Compound & Functional & Remark & Result \\
\hline
I-42d CdSnAs2(110) on I-42d CuInTe2(110) & r²SCAN+rVV10 & - & work of separation 1.13 J/m^2; minimum atom–atom distance between film and substrate 2.36 Å; interface dipole 0.0718 eV \\
D03 Fe$_{3}$Si(111)/monoclinic Y$_{2}$SiO$_{5}$(10$\bar{1}$) stack & r²SCAN+rVV10 & this method failed a lab check: work of separation & work of separation 1.49 J/m^2 \\
Amm2 BaTiO3(100) on P-4m2 HgCdTe2(001) [zincblende (100)] & r²SCAN+rVV10 & - & work of separation 0.39 J/m^2; minimum atom–atom distance between film and substrate 2.65 Å; interface dipole 0.14 eV \\
fcc Cu(111)/orthorhombic SrGa$_{2}$Te$_{4}$(110) stack, coincidence cell 2 & r²SCAN+rVV10 & this method failed a lab check: work of separation & work of separation 1.36 J/m^2 \\